Calculations on orthorhombic K$_3$LuB$_2$O$_6$ (Pnnm) with r2SCAN yield an energy separation between the two highest valence bands of 0.00 eV.

With r2SCAN+rVV10, we obtain for tetragonal MgTe (P4/nmm) an energy separation between the two highest valence bands of 0.30 eV.

Calculations on orthorhombic Cs$_2$S$_2$ (Immm) with r2SCAN+rVV10 yield an energy separation between the two highest valence bands of 0.35 eV.

Calculations on monoclinic C$_{14}$H$_{20}$Se$_4$ (P2$_1$/c) with r2SCAN+rVV10 yield an energy separation between the two highest valence bands of 0.00 eV.

With r2SCAN, we obtain for monoclinic RhSc$_2$K$_3$O$_6$ (C2/m) an energy separation between the two highest valence bands of 0.01 eV.

With r2SCAN+rVV10, we obtain for triclinic C$_{15}$H$_{19}$NO$_3$S (P$\bar{1}$) an energy separation between the two highest valence bands of 0.15 eV.

With r2SCAN, we obtain for Na2HPO3 (P21/c) an energy separation between the two highest valence bands of 0.00 eV.

With r2SCAN, we obtain for monoclinic Y$_2$SrF$_8$ (C2) an energy separation between the two highest valence bands of 0.17 eV.

Calculations on Rb3K2AgF6 (C2/m) with r2SCAN yield an energy separation between the two highest valence bands of 0.00 eV.

With r2SCAN+rVV10, we obtain for trigonal LiPF (P$\bar{3}$m1) an energy separation between the two highest valence bands of 0.64 eV.

Calculations on monoclinic VFr$_2$Se$_2$S (C2/m) with r2SCAN+rVV10 yield an energy separation between the two highest valence bands of 0.88 eV.

With r2SCAN, we obtain for monoclinic LiNa$_2$K$_3$TeO$_6$ (Cc) an energy separation between the two highest valence bands of 0.00 eV.

With r2SCAN+rVV10, we obtain for monoclinic GaTeSe$_2$ (Pm) an energy separation between the two highest valence bands of 0.55 eV.

With r2SCAN+rVV10, we obtain for monoclinic HfTl$_2$I$_2$Cl$_4$ (C2/m) an energy separation between the two highest valence bands of 0.02 eV.

Calculations on Cs4CaBr6 (R-3c) with r2SCAN+rVV10 yield an energy separation between the two highest valence bands of 0.00 eV.

Calculations on orthorhombic Bi$_2$AlK$_3$ (Ibam) with r2SCAN+rVV10 yield an energy separation between the two highest valence bands of 0.04 eV.